Simulation summary

Q: What does r2SCAN+rVV10 give for orthorhombic Cu₂SnTe₃(010) deposited on tetragonal Ba₂CaWO₆(001), coincidence cell 2 (remark: this method failed a lab check: work of separation)?
A: The work of separation is 0.701 J/m².

Task: estimate the r2SCAN+rVV10 result for MoSi2-type TaNi₂(110) deposited on trigonal SrMg₂As₂(0001) (remark: this method failed a lab check: work of separation).
Answer: work of separation 2.34 J/m²

Task: estimate the r2SCAN+rVV10 result for Li(110) bonded to Pd-terminated PdCoO₂(0001) (delafossite structure) (remark: this method failed its lab check).
Answer: work of separation 3.07 J/m², work of adhesion (at most twice the metal's surface energy) 1.10 J/m² and contact angle 0 degrees

Q: What does r2SCAN+rVV10 give for zinc-blende ZnTe(110) deposited on tetragonal AlInAs₂(100) [zincblende (110)]?
A: The work of separation is 1.33 J/m², the shortest distance across is 2.40 Å and the interface dipole is -0.141 eV.

Q: What does r2SCAN+rVV10 give for Fm-3m ScAs(100) on Pa-3 RuS2(100) (remark: this method failed a lab check: work of separation)?
A: The work of separation is 1.78 J/m².

Task: estimate the r2SCAN+rVV10 result for I4/mcm Co2B(211) on R-3 SbI3(10-11) (remark: this method failed a lab check: work of separation).
Answer: work of separation 1.27 J/m²

Task: estimate the r2SCAN+rVV10 result for M'-GdTaO₄(111̄) deposited on hexagonal ZnS(101̄0).
Answer: work of separation 0.781 J/m², shortest distance across 1.94 Å and interface dipole -0.750 eV

Q: What does r2SCAN+rVV10 give for orthorhombic Co₂Si(101) deposited on cubic antiperovskite Ca₃PN(110) (remark: this method failed a lab check: work of separation)?
A: The work of separation is 1.56 J/m².